{"formula": "WMn4Ir", "sg": "F-43m, No. 216", "xc": "DFT (r2SCAN)", "elastic constant (C11) [GPa]": 347, "elastic constant (C12) [GPa]": 116, "elastic constant (C44) [GPa]": 117}
{"formula": "Ti4RuPd", "sg": "P4/mmm", "xc": "hybrid DFT (HSE06)", "elastic constant C44 [GPa]": 92.99, "Poisson's ratio (Hill average)": 0.277, "longitudinal speed of sound in a polycrystal [km/s]": 6.354, "transverse speed of sound in a polycrystal [km/s]": 3.529, "elastic Debye temperature [K]": 470.4}
{"formula": "BaSrCu2Se2F2", "sg": "P4mm", "xc": "DFT (r2SCAN)", "mean phonon frequency (Ba) [cm-1]": 105, "mean phonon frequency (Sr) [cm-1]": 126, "mean phonon frequency (Cu) [cm-1]": 82, "mean phonon frequency (Se) [cm-1]": 136, "mean phonon frequency (F) [cm-1]": 244}
{"formula": "glassy 83SiO2·10MgO·7SrO", "xc": "r²SCAN with HSE06's shift", "remark": "a learned potential made the glass", "calculated Tauc gap [eV]": 6.837, "refractive index at 633 nm": 1.507}
{"formula": "F-43m GaP(100) on P-421m BaSe3(001)", "xc": "r²SCAN+rVV10 with HSE06 band edges", "valence offset (film less substrate) [eV]": 0.48, "conduction offset (film less substrate) [eV]": 0.83}
{"formula": "Pd9Al2Sn", "sg": "P4/mmm", "xc": "DFT (r2SCAN)", "states at the Fermi level [per eV per atom]": 0.71}
{"formula": "FrNbS4", "sg": "C2/c, No. 15", "xc": "r²SCAN+rVV10 shifted to the HSE06 gap", "refractive index at long wavelengths": 2.31, "electronic permittivity": 5.35, "refractive index at 589 nm": 2.66, "birefringence at long wavelengths": 0.288, "birefringence at 589 nm": 0.835, "onset of direct absorption at 1 per μm [eV]": 1.76}
{"formula": "LaMnGa3", "sg": "Pm-3m, No. 221", "xc": "SCAN", "net moment [μB/atom]": 0.0}
{"formula": "Si2C2H3Cl5", "sg": "P-1, No. 2", "xc": "r²SCAN+rVV10", "nearest neighbours (C–H) [Å]": 1.10, "nearest neighbours (Si–C) [Å]": 1.86, "nearest neighbours (Si–Cl) [Å]": 2.02}
{"formula": "AgMnO2", "sg": "C2/m, No. 12", "xc": "Boltzmann equation in r²SCAN+U", "remark": "without scattering by spins", "ratio of the best direction's lattice thermal conductivity to the worst's at 300 K by the Boltzmann equation in r2SCAN+U": 3.64, "lattice thermal conductivity in its worst direction at 300 K by the Boltzmann equation in r2SCAN+U [W/(m K)]": 9.09, "mean lattice thermal conductivity in r2SCAN+U at 300 K [W/(m K)]": 23.2}
{"formula": "Xe", "sg": "Im-3m", "xc": "rVV10", "calculated band gap [eV]": 5.7, "measured": "Xe (fcc, Fm-3m): band gap = 9.3 eV"}
{"formula": "ordered Sc3Si0.5Ge0.5C", "sg": "Fm-3m, No. 225", "case": "+1.6% biaxial (001) strain at constant perpendicular cell length", "xc": "v2-sregTM", "density of states within about 0.2 eV of the Fermi level [states/eV per atom]": 0.490}
{"formula": "Zr4SnN2S", "sg": "P-6m2, No. 187", "xc": "DFT (r2SCAN)", "calculated band gap with spin-orbit coupling [eV]": 0.00}
{"formula": "Ti6CoRh5", "sg": "Cmmm, No. 65", "xc": "DFT (r2SCAN)", "resistivity times mean free path along worst axis [×10⁻¹⁶ Ω m²]": 12.8}
{"formula": "MnGaAl", "sg": "P4/nmm, No. 129", "xc": "DFT (r2SCAN)", "shear modulus [GPa]": 53, "Young's modulus [GPa]": 137}
{"formula": "ordered In0.625Ga0.375Te0.25Se0.75", "sg": "Cm, No. 8", "case": "two-dimensional crystal, 2-layer-thick film", "xc": "r²SCAN+D3(BJ)", "cleavage energy [J/m2]": 0.3}
{"formula": "RbHo2Cu3S5", "sg": "Cmcm, No. 63", "xc": "DFT (r2SCAN)", "electron mass (along a) [m_e]": 0.30, "electron mass (along c) [m_e]": 1.8, "electron mass (along b) [m_e]": 1.8}
{"formula": "Ag9Li", "sg": "P4/mmm, No. 123", "case": "in the Ag9Cu lattice", "xc": "DFT (r2SCAN)", "mean distance to the nearest neighbour [Å]": 2.834, "mean distance from the Li site to its 12 nearest neighbours [Å]": 2.796}
{"formula": "ordered Sn0.5Ge0.5O2", "sg": "Cmmm, No. 65", "case": "fluorine on the oxygen site (FO), 4i site at (0, 0.32, 0), under the growth conditions most favorable for the defect", "xc": "r²SCAN with HSE06 band edges", "formation energy with Fermi level in mid gap [eV]": -1.01}
{"formula": "BiSbTe3", "sg": "P2_1/m, No. 11", "case": "two-dimensional crystal, 1L nanosheet", "xc": "rev-vdW-DF2", "cleavage energy [J/m2]": 0.3}
{"formula": "AgRuCl6", "sg": "R-3", "xc": "DFT (r2SCAN)", "mean electron mass [m_e]": 1.90}
{"formula": "SrMn2CrF8", "sg": "Cmmm", "xc": "r²SCAN+U", "mean spins with what they induce (Mn) [μB]": 5, "mean spins with what they induce (Cr) [μB]": 4}
{"formula": "amorphous SnO2", "case": "C on O's site, mean over sites", "xc": "hybrid DFT (HSE06)", "remark": "this method missed its lab check; a learned potential made the glass", "vertical level above valence band (charge -2 to -1) [eV]": 1.91, "vertical level below conduction band (charge -2 to -1) [eV]": 0.36}
{"formula": "K3Mo2Cl9", "sg": "P6_3/m, No. 176", "xc": "r²SCAN+U+rVV10", "energy above hull [meV/atom]": 16, "density [g/cm³]": 2.81}